r2SCAN predicts that CsCl-type MgRh (#221) has a unit cell volume of 29.46 Å³ and a number of formula units Z of 1.
r2SCAN predicts that In₆P₃AsSb₂ (#156) has a cell volume (12 atoms) of 350.6 Å³ and a volume per atom of 29.21 Å³.
r²SCAN+rVV10 predicts that Tl₂AcNpSe₄ (#10) has a unit cell volume of 255.9 Å³ and a number of atoms in the cell of 8.
r²SCAN+rVV10 predicts that TiSb2 (Pnma) has a unit cell volume (Z = 4) of 260.3 Å³.
HSE06 gives CaPdLiZn (R3m) a conventional cell volume (hexagonal axes, 12 atoms) of 251.5 Å³.
PBEsol predicts that InGa₃As₄ (#6) has a unit cell volume of 191.9 Å³ and a number of formula units Z of 1.
LDA gives HfVWSi₆ (#42) a conventional cell volume (36 atoms) of 494.8 Å³.
SevenNet-0 (machine-learned potential) predicts that In₃BN₄ (#156) has a cell volume V of 109.7 Å³ and a number of atoms in the cell of 8.
r2SCAN gives BaZnO₂ (#152) a unit cell volume (Z = 3) of 201.5 Å³ and a volume per atom of 16.79 Å³.
r2SCAN gives AlN (#220) a volume of the unit cell (Z = 12) of 244.8 Å³.
PBEsol gives Be₂Zn₃Te₅ (#160) a unit cell volume (hexagonal axes) of 768.6 Å³, a number of atoms in the cell of 30 and a volume per atom of 25.62 Å³.
r2SCAN gives U₂Ru₆B (#225) a cell volume V (Z = 4) of 530.3 Å³.
PBEsol predicts that TaIr₅ (#12) has a cell volume V (12 atoms) of 174.1 Å³ and a volume per atom of 14.51 Å³.
HSE06 gives MgCd₃Te₄ (#42) a volume of the conventional unit cell of 1117 Å³ and a number of formula units Z of 4.
r²SCAN+D3(BJ) predicts that CaS₂C₂O₆F₆ (#148) has a volume of the conventional unit cell (hexagonal axes, Z = 3) of 771.1 Å³.
LDA predicts that rock-salt CdTe (#225) has a conventional cell volume of 207.1 Å³, a number of atoms in the cell of 8 and a volume per atom of 25.89 Å³.
PBEsol gives Sr₃ZnHF₇ (#38) a cell volume (24 atoms) of 356.4 Å³.
r2SCAN gives Nb₂ZnAl₃ (#194) a cell volume (12 atoms) of 185.2 Å³.
PET-MAD-S 1.6 (machine-learned potential) gives W4N3 (Cmmm) a cell volume V (14 atoms) of 153.9 Å³ and a volume per atom of 11.00 Å³.
HSE06 predicts that Y2AlSiSe4 (P-3m1) has a unit cell volume of 455.8 Å³, a number of formula units Z of 2 and a volume per atom of 28.49 Å³.
PET-OMat-S (machine-learned potential) gives Mn₂Co₄SiGe (#123) a cell volume of 91.95 Å³ and a number of formula units Z of 1.
r2SCAN gives MgCuBi (#186) a cell volume (Z = 2) of 128.2 Å³ and a volume per atom of 21.36 Å³.
r²SCAN+rVV10 gives Ba2HgBi2 (Ibam) a volume of the conventional unit cell (Z = 4) of 788.6 Å³ and a volume per atom of 39.43 Å³.
r2SCAN gives Al₃BS₆ (#5) a volume of the unit cell (20 atoms) of 387.4 Å³.
PBEsol gives LaRhPdAu (#47) a unit cell volume of 72.71 Å³ and a number of formula units Z of 1.
r²SCAN+U predicts that NaV₂F₆ (#125) has a unit cell volume of 239.9 Å³ and a number of formula units Z of 2.
MEAM (force field) predicts that MnFe₃ (#123) has a cell volume V of 47.40 Å³ and a number of atoms in the cell of 4.
r2SCAN predicts that rock-salt PbSe (#225) has a unit-cell volume (8 atoms) of 235.8 Å³ and a volume per atom of 29.47 Å³.
PBEsol gives CuInSe₂ (#156) a unit cell volume (4 atoms) of 95.84 Å³ and a volume per atom of 23.96 Å³.
MS-PBEl gives In₄GaN₅ (#71) a volume of the conventional unit cell of 244.4 Å³ and a number of formula units Z of 2.
HSEsol gives ZrNiCuIn (#216) a unit cell volume (Z = 4) of 246.0 Å³.
r²SCAN+U gives pyrochlore Y₂V₂O₇ a unit cell volume of 1001 Å³, a number of atoms in the cell of 88 and a volume per atom of 11.37 Å³.